formula	symmetry	theory	result
ClN3Pa2	C2/m, #12	r2SCAN+rVV10	vibrational contribution to the free energy at 50 K 57 meV atom⁻¹; vibrational contribution to the free energy at 100 K 54 meV atom⁻¹; vibrational contribution to the free energy at 200 K 42 meV atom⁻¹; vibrational contribution to the free energy at 298 K 22 meV atom⁻¹; vibrational contribution to the free energy at 600 K -79 meV atom⁻¹; vibrational contribution to the free energy at 1000 K -269 meV atom⁻¹
BrCl3Gd2H2	P3m1, #156	r2SCAN+rVV10	splitting between the top valence band and the next same-spin band 0.26 eV
Ru2Sc2Y3	C2/m, #12	r2SCAN	nearest-neighbour bond length d(Sc–Ru) 2.58 Å; nearest-neighbour bond length d(Y–Ru) 2.91 Å
V3O(PO4)3	P21/m	r2SCAN+U shifted to the HSE06 gap	calculated offset of the absorption onset above the band gap 0.07 eV; threshold energy for direct absorption of 10 per micrometer 2.05 eV; 589 nm absorption coefficient due to k-conserving transitions 19 per μm; ideal solar cell efficiency for a 0.5 μm thick absorber with direct absorption only 23.2 %
Ag2CdSSiTe3	Cm, #8	HSE06 + SOC	intrinsic Seebeck coefficient along the direction of highest electrical conductivity at 600 K -195 μV K⁻¹; intrinsic Seebeck coefficient along the direction of highest electrical conductivity at 900 K -114 μV K⁻¹; undoped Seebeck coefficient along the second-best conducting direction at 600 K -762 μV K⁻¹; undoped Seebeck coefficient along the second-best conducting direction at 900 K -545 μV K⁻¹; Seebeck coefficient S of the undoped material at 600 K along the principal axis of lowest conductivity -744 μV K⁻¹; Seebeck coefficient S of the undoped material at 900 K along the principal axis of lowest conductivity -526 μV K⁻¹
Cr2N2TiW	P4mm, #99	PBEsol+DMFT	largest lasting magnetic moment of any d shell in the paramagnetic regime 0.268 Bohr magnetons; instantaneous d-shell moment (maximum over sites) 1.983 Bohr magnetons
L12 triiron aluminide	-	r2SCAN	lightness (L*) 84; redness (a*) 3; CIELAB yellow-blue coordinate b* 7; chroma (C*ab) 7
GeNiO6Sc2	R3, #146	r2SCAN+U	4p-projected electron count per Ge site in the occupied bands 0.9; Ge 4p-band center vs. VBM (occupied states) -4.49 eV; 2p-projected electron count per O site in the occupied bands 5.0; O 2p-band center vs. VBM (occupied states) -2.35 eV